Calculated properties

At the r2SCAN level, the (1 0 1) surface plane of gadolinium palladium germanide GdPd₂Ge₂ (I4/mmm) (outermost layer a half-occupied layer of Gd, subsurface Pd) shows a moment within spheres of topmost atoms (Gd) of 7.11 μB.